Computed values

With Boltzmann equation in r2SCAN+rVV10, with As's mass set to 31, we obtain for ordered InAs<sub>0.25</sub>P<sub>0.75</sub> (space group P-43m) (temperature: 300, mass of: As, mass: 31.0) a share of κ<sub>lat</sub> due to interband phonon tunnelling at 300 K (r2SCAN, Boltzmann equation, mass substitution on one element) of 0.00 %, a relative weight of four-phonon processes in the scattering of heat-conducting phonons at 300 K after changing the mass of one atomic species (r2SCAN Boltzmann transport) of 34.0 %, a mean free path Λ<sub>50</sub> at which the normalized cumulative κ<sub>lat</sub> reaches 0.5 (r²SCAN BTE, one element's mass modified, T = 300 K) of 566.3 nm, an a-axis lattice thermal conductivity κ<sub>lat</sub> at 300 K with mass substitution on one element (r2SCAN, phonon BTE) of 50.00 W/mK, a b-direction κ<sub>ph</sub> at 300 K from the Peierls–Boltzmann equation at the r²SCAN level, with one element assigned a different atomic mass of 50.00 W/mK and a κ<sub>L</sub> along c at 300 K (r2SCAN BTE, mass of one atomic species changed) of 50.00 W/mK. With Boltzmann equation in r2SCAN+rVV10, with Se's mass set to 127.6, we obtain for ordered BeTe<sub>0.75</sub>Se<sub>0.25</sub> (space group I-42m) (temperature: 300, mass of: Se, mass: 127.6) a share of κ<sub>lat</sub> due to interband phonon tunnelling at 300 K (r2SCAN, Boltzmann equation, mass substitution on one element) of 0.47 %, a relative weight of four-phonon processes in the scattering of heat-conducting phonons at 300 K after changing the mass of one atomic species (r2SCAN Boltzmann transport) of 7.5 %, a mean free path Λ<sub>50</sub> at which the normalized cumulative κ<sub>lat</sub> reaches 0.5 (r²SCAN BTE, one element's mass modified, T = 300 K) of 131.4 nm, an a-axis lattice thermal conductivity κ<sub>lat</sub> at 300 K with mass substitution on one element (r2SCAN, phonon BTE) of 59.01 W/mK, a b-direction κ<sub>ph</sub> at 300 K from the Peierls–Boltzmann equation at the r²SCAN level, with one element assigned a different atomic mass of 59.01 W/mK and a κ<sub>L</sub> along c at 300 K (r2SCAN BTE, mass of one atomic species changed) of 54.06 W/mK. With Boltzmann equation in r2SCAN+rVV10, with S's mass set to 79, we obtain for ordered ZnTe<sub>0.25</sub>S<sub>0.75</sub> (space group R3m) (temperature: 300, grain: 20, mass of: S, mass: 79.0) a share of κ<sub>lat</sub> due to interband phonon tunnelling at 300 K (r2SCAN, Boltzmann equation, mass substitution on one element) of 2.00 %, a relative weight of four-phonon processes in the scattering of heat-conducting phonons at 300 K after changing the mass of one atomic species (r2SCAN Boltzmann transport) of 16.0 %, a mean free path Λ<sub>50</sub> at which the normalized cumulative κ<sub>lat</sub> reaches 0.5 (r²SCAN BTE, one element's mass modified, T = 300 K) of 81.8 nm, an a-axis lattice thermal conductivity κ<sub>lat</sub> at 300 K with mass substitution on one element (r2SCAN, phonon BTE) of 12.94 W/mK, a b-direction κ<sub>ph</sub> at 300 K from the Peierls–Boltzmann equation at the r²SCAN level, with one element assigned a different atomic mass of 12.94 W/mK and a κ<sub>L</sub> along c at 300 K (r2SCAN BTE, mass of one atomic species changed) of 9.40 W/mK. Calculations on La(CN2)F (space group Cmcm) (temperature: 300, mass of: F, mass: 1.0) with Boltzmann equation in r2SCAN, with F's mass set to 1 yield a share of κ<sub>lat</sub> due to interband phonon tunnelling at 300 K (r2SCAN, Boltzmann equation, mass substitution on one element) of 3.27 %, a relative weight of four-phonon processes in the scattering of heat-conducting phonons at 300 K after changing the mass of one atomic species (r2SCAN Boltzmann transport) of 13.7 %, a mean free path Λ<sub>50</sub> at which the normalized cumulative κ<sub>lat</sub> reaches 0.5 (r²SCAN BTE, one element's mass modified, T = 300 K) of 22.2 nm, an a-axis lattice thermal conductivity κ<sub>lat</sub> at 300 K with mass substitution on one element (r2SCAN, phonon BTE) of 6.59 W/mK, a b-direction κ<sub>ph</sub> at 300 K from the Peierls–Boltzmann equation at the r²SCAN level, with one element assigned a different atomic mass of 5.98 W/mK and a κ<sub>L</sub> along c at 300 K (r2SCAN BTE, mass of one atomic species changed) of 5.57 W/mK.